Simulation summary

Within LDA, KAlSiO4 in I-4 is found to have a cell volume of 207.3 Å³, a number of formula units Z of 2 and a volume per atom of 14.81 Å³.
Within PBE, SnGe in R-3m is found to have a cell volume (hexagonal axes) of 364.1 Å³ and a number of formula units Z of 6.
paraelectric lithium niobate was studied in PET-OMat-S (machine-learned potential), where its cell volume (hexagonal axes) equals 331.9 Å³ and its number of formula units Z equals 6.
Within PBEsol, PtNiSi2 in Pmn21 is found to have a cell volume (8 atoms) of 107.6 Å³.
Within r2SCAN, Ge3Se2S in C2/m is found to have a cell volume (Z = 4) of 513.4 Å³.
Zr4SeS3 in I4mm was studied in GFN1-xTB (tight binding), where its cell volume (16 atoms) equals 327.7 Å³.
Within PBEsol, Mg2Zr3H10 in R-3m is found to have a cell volume (hexagonal axes) of 397.8 Å³, a number of formula units Z of 3 and a volume per atom of 8.840 Å³.
Ta3O6N in Cm was studied in r²SCAN+rVV10, where its cell volume (60 atoms) equals 820.2 Å³.
CrTiTaO6 in P42nm was studied in r2SCAN, where its cell volume equals 192.4 Å³, its number of atoms in the cell equals 18 and its volume per atom equals 10.69 Å³.
Within r2SCAN, BaTiF5 in Imma is found to have a cell volume of 440.4 Å³, a number of atoms in the cell of 28 and a volume per atom of 15.73 Å³.
Within SevenNet-0 (machine-learned potential), KSnI2Br in P4/mmm is found to have a cell volume of 225.5 Å³ and a number of formula units Z of 1.
SrAl2O4 in Pnma was studied in r2SCAN, where its cell volume equals 284.2 Å³, its number of atoms in the cell equals 28 and its volume per atom equals 10.15 Å³.
Within r2SCAN, CeOs3B2 in P6/mmm is found to have a cell volume (6 atoms) of 80.52 Å³.
layered perovskite LiLaTiO4 was studied in PET-MAD-S 1.6 (machine-learned potential), where its cell volume equals 171.2 Å³ and its number of atoms in the cell equals 14.
Within r2SCAN, Fe2Pd in I4/mmm is found to have a cell volume (6 atoms) of 79.14 Å³.
Within r2SCAN, SrCu7O12 in Im-3 is found to have a cell volume of 382.4 Å³ and a number of atoms in the cell of 40.
magnesium telluride (MgTe) in F-43m was studied in HSE06, where its cell volume equals 269.4 Å³ and its number of formula units Z equals 4.
Ba2SrTi3O9 in Pm was studied in PET-MAD-S 1.6 (machine-learned potential), where its cell volume (15 atoms) equals 189.7 Å³ and its volume per atom equals 12.65 Å³.
Within r2SCAN, SrZn2SnSi in I4mm is found to have a cell volume (10 atoms) of 217.6 Å³.
Within PBEsol, LiSc in P4/mmm is found to have a cell volume (Z = 1) of 42.66 Å³.
Ge3Sb2S6 in R3m was studied in r²SCAN+rVV10, where its cell volume (hexagonal axes) equals 735.1 Å³ and its number of atoms in the cell equals 33.
Within PBEsol+D3, Ca4As2HBr in R-3m is found to have a cell volume (hexagonal axes) of 567.9 Å³ and a number of atoms in the cell of 24.
LaVO4 in Cmce was studied in r2SCAN, where its cell volume (Z = 8) equals 723.4 Å³ and its volume per atom equals 15.07 Å³.
Within HISS, Ti2InTe4 in P2/m is found to have a cell volume of 217.8 Å³ and a number of formula units Z of 1.